SrH2Te2O8 [C2/c]
functional: a learned potential, on slabs that it relaxed and DFT didn't
average surface energy of the equilibrium crystal shape from slabs relaxed with a machine-learned potential rather than DFT: 0.48 J/m^2
relative area of the predominant {hkl} family on the equilibrium crystal shape (ECS), from MLIP-optimized slabs without DFT reoptimization: 40 %
flatness of the Wulff construction from slabs optimized with a machine-learned interatomic potential and not with DFT: 1.61
equilibrium morphology elongation (slabs optimised with an ML potential, not with DFT): 1.37
sphericity Ψ of the Wulff construction from slabs optimized with a machine-learned interatomic potential and not with DFT: 0.86

potassium metasilicate [Cmcm]
functional: a learned potential, on slabs that it relaxed and DFT didn't
average surface energy of the equilibrium crystal shape from slabs relaxed with a machine-learned potential rather than DFT: 0.55 J/m^2
relative area of the predominant {hkl} family on the equilibrium crystal shape (ECS), from MLIP-optimized slabs without DFT reoptimization: 43 %
flatness of the Wulff construction from slabs optimized with a machine-learned interatomic potential and not with DFT: 1.85
equilibrium morphology elongation (slabs optimised with an ML potential, not with DFT): 1.4
sphericity Ψ of the Wulff construction from slabs optimized with a machine-learned interatomic potential and not with DFT: 0.83